Calculated properties

[r2SCAN] Al2GaY (space group Cmcm, #63): cell volume V (16 atoms) = 328.3 Å³
[PBE+U] Sr4Fe6O13 (space group Fmm2): cell volume V (Z = 4) = 1695 Å³
[GFN1-xTB (tight binding)] N5Ti4 (space group I4/m, #87): cell volume V = 168.9 Å³, number of formula units Z = 2, volume per atom = 9.383 Å³
[r²SCANh] CuIrS3 (space group Cmc21): cell volume V = 321.4 Å³, number of formula units Z = 4, volume per atom = 16.07 Å³
[PBE] Ag2MoO4 (space group Fd-3m): cell volume V = 839.4 Å³, number of formula units Z = 8
[PBEsol] C3Si2Ta (space group P3m1, #156): cell volume V = 69.32 Å³, number of formula units Z = 1
[r²SCAN+U] Cs3F6V (space group P21/c, #14): cell volume V (20 atoms) = 423.8 Å³
[PBE] AlInS2 (space group Fdd2, #43): cell volume V (32 atoms) = 817.3 Å³, volume per atom = 25.54 Å³
[r2SCAN] NaTaWN4 (space group P21/m): cell volume V (Z = 2) = 187.5 Å³
[PBEsol] MoO3 (space group P4/nmm): cell volume V (Z = 2) = 112.0 Å³
[PBEsol] GeLuO7RbTe (space group Ima2, #46): cell volume V = 546.9 Å³, number of formula units Z = 4
[r2SCAN] Ba2O6PbSn (space group R3, #146): cell volume V (hexagonal axes, Z = 3) = 504.7 Å³
[PBE] Mg2Rh (space group I4/mmm, #139): cell volume V (6 atoms) = 104.0 Å³
[HSE06] sillenite-type Bi12O20Ti: cell volume V (Z = 2) = 1073 Å³
[LDA] NiTe (space group R-3m, #166): cell volume V (hexagonal axes, 12 atoms) = 239.3 Å³
[r2SCAN] CaInLi2 (space group Fm-3m, #225): cell volume V = 353.0 Å³, number of formula units Z = 4